{"compound": "TaPd5As", "space_group": "P4/mmm", "method": "r²SCAN", "E_hull [meV per atom]": 46, "cohesive energy of the solid [eV atom⁻¹]": 4.87, "DOS at the Fermi level [per eV per atom]": 0.57, "unenhanced Sommerfeld coefficient γ [mJ/(mol K²)]": 9.45, "mass density [g/cc]": 11.7, "formation enthalpy with spin-orbit coupling [eV atom⁻¹]": -0.390}
{"compound": "AlB2-type TiB2", "space_group": "P6/mmm", "experimental value": "linear thermal expansion coefficient 8.1 10⁻⁶/K (commercial ceramic), heat capacity 10.58 cal/(mol K) (298 K), standard entropy 28.5 J/(mol K) (298.15 K)", "method": "GGA-PBEsol", "directionally averaged linear coefficient of thermal expansion (CTE) at 300 K [ppm/°C]": 4.673, "Grüneisen parameter at 300 K": 1.285, "Cp at 300 K [J/(mol K)]": 43.71, "S(298.15 K) [J/(mol K)]": 27.210}